Simulation summary

Crystal & Symmetry & System & Method & Remark & Result \\
\hline
B3 aluminum phosphide & - & -3% biaxial strain in the (001) plane & GFN1-xTB (tight binding) & - & E(ε) − E(0) 13.29 meV per atom; average of the two in-plane principal stresses (tension taken as positive) -3.443 GPa \\
hexagonal LaAuGe & P63mc & +1.5% biaxial strain in the (0001) plane, other dimensions held & r2SCAN meta-GGA & - & E(ε) − E(0) 7.497 meV per atom; average of the two in-plane principal stresses (tension taken as positive) 3.292 GPa \\
SnSi3O8 & P3 & +1.5% biaxial strain in the (0001) plane & PET-OMAD-S (machine-learned potential) & - & E(ε) − E(0) 1.165 meV per atom; average of the two in-plane principal stresses (tension taken as positive) 0.641 GPa \\
tetragonal lanthanum aluminum germanide & I41md & +3.6% biaxial strain in the (001) plane, other dimensions held & PET-OMAD-S (machine-learned potential) & - & E(ε) − E(0) 25.74 meV per atom; average of the two in-plane principal stresses (tension taken as positive) 4.631 GPa \\
zinc-blende GaSb & F-43m & +3% uniaxial strain along [001], other dimensions held & r2SCAN+rVV10 & - & E(ε) − E(0) 6.552 meV per atom; σ_uniaxial (tensile > 0) 2.536 GPa \\
rocksalt lead telluride & - & +1% biaxial strain in the (001) plane & DFT (PBEsol) & - & E(ε) − E(0) 2.575 meV per atom; average of the two in-plane principal stresses (tension taken as positive) 1.214 GPa \\
KLaS2 & R-3m & +3% biaxial strain in the (0001) plane & PET-OMAD-S (machine-learned potential) & - & E(ε) − E(0) 10.20 meV per atom; average of the two in-plane principal stresses (tension taken as positive) 1.729 GPa \\
CsCl-type ZrRu & - & -3% biaxial strain in the (001) plane & PET-MAD-S 1.6 (machine-learned potential) & - & E(ε) − E(0) 31.71 meV per atom; average of the two in-plane principal stresses (tension taken as positive) -10.45 GPa \\
antifluorite Na2S & Fm-3m & +2% biaxial strain in the (001) plane & MACE-MPA-0+D3(BJ) (machine-learned potential) & - & E(ε) − E(0) 3.887 meV per atom; average of the two in-plane principal stresses (tension taken as positive) 1.355 GPa \\
tetragonal ordered Ga0.5Al0.5N & P4/mmm & -2% uniaxial strain along [001] & DFT (PBEsol) & - & E(ε) − E(0) 3.526 meV per atom; σ_uniaxial (tensile > 0) -6.437 GPa \\
tetragonal ScGaAlN3 & I4mm & +3% shear strain between [110] and [001] & PET-MAD-S 1.6 (machine-learned potential) & - & E(ε) − E(0) 5.442 meV per atom; shear component of the stress tensor 5.949 GPa \\
zinc-blende BP & F-43m & +1% uniaxial strain along [111] & TPSS & - & E(ε) − E(0) 1.422 meV per atom; σ_uniaxial (tensile > 0) 3.961 GPa \\
O3-sodium cobalt oxide & - & +1% biaxial strain in the (0001) plane & PET-OMAD-S (machine-learned potential) & - & E(ε) − E(0) 2.069 meV per atom; average of the two in-plane principal stresses (tension taken as positive) 3.710 GPa \\
β-niobium oxyphosphate & Pnma & +1% uniaxial strain along [100] & DFT (PBEsol) & - & E(ε) − E(0) 0.742 meV per atom; σ_uniaxial (tensile > 0) 1.770 GPa \\
monoclinic SnGeSiN4 & Pm & -0.5% uniaxial strain along [100] & DFT (PBEsol) & - & E(ε) − E(0) 0.157 meV per atom; σ_uniaxial (tensile > 0) -0.635 GPa \\
rocksalt lead selenide & - & +2.25% biaxial strain in the (001) plane, other dimensions held & PET-OMAD-S (machine-learned potential) & - & E(ε) − E(0) 10.97 meV per atom; average of the two in-plane principal stresses (tension taken as positive) 2.584 GPa \\
Hf5ZrCN5 & Cm & -2.4% uniaxial strain along [001], other dimensions held & r2SCAN meta-GGA & doubtful & E(ε) − E(0) 10.83 meV per atom \\
CsCl-type MgPd & Pm-3m & +2% biaxial strain in the (001) plane, other dimensions held & EAM (force field) & - & E(ε) − E(0) 8.070 meV per atom; average of the two in-plane principal stresses (tension taken as positive) 3.368 GPa \\
antifluorite Li2Se & Fm-3m & +0.5% biaxial strain in the (001) plane & SevenNet-0 (machine-learned potential) & - & E(ε) − E(0) 0.196 meV per atom; average of the two in-plane principal stresses (tension taken as positive) 0.336 GPa \\
fcc copper & - & +1% uniaxial strain along [111] & GFN1-xTB (tight binding) & - & E(ε) − E(0) 0.093 meV per atom; σ_uniaxial (tensile > 0) 0.392 GPa \\
cuprite (cuprous oxide) & - & +1% uniaxial strain along [001] & rigid-ion Morse (force field) & - & E(ε) − E(0) -0.050 meV per atom; σ_uniaxial (tensile > 0) -0.124 GPa \\
trigonal GaBPSb & P3m1 & +4.5% biaxial strain in the (0001) plane & r2SCAN meta-GGA & - & E(ε) − E(0) 52.04 meV per atom; average of the two in-plane principal stresses (tension taken as positive) 8.816 GPa \\
oldhamite (calcium sulfide) & - & +1.6% biaxial strain in the (111) plane & DFT (PBEsol) & - & E(ε) − E(0) 3.739 meV per atom; average of the two in-plane principal stresses (tension taken as positive) 1.781 GPa \\
tetragonal ordered Ge0.75Si0.25 & P-4m2 & -3% biaxial strain in the (001) plane & GFN1-xTB (tight binding) & - & E(ε) − E(0) 15.73 meV per atom; average of the two in-plane principal stresses (tension taken as positive) -3.616 GPa \\